Task: estimate the r2SCAN result for the c-BN(110)/NiSi₂ interface.
Answer: interfacial energy γ 3.47 J/m^2

Task: estimate the r2SCAN result for tetragonal Sc₄MgRh₅ (No. 123).
Answer: bulk resistivity times mean free path along the axis where the product is largest 20.7 ×10⁻¹⁶ Ω m²

Q: What does r2SCAN+rVV10 give for rhombohedral Ag₃NpI₈ (No. 166)?
A: The cohesive energy Ec is 2.75 eV/atom, the crystal density is 6.15 g/cm3 and the formation energy E_f calculated with spin–orbit coupling (SOC) is -0.581 eV/atom.

Task: estimate the HSE06 result for a Fe_Ga center in wurtzite GaN (No. 186).
Answer: total spin moment for q = 0 5 Bohr magnetons and total spin moment for q = -1 4 Bohr magnetons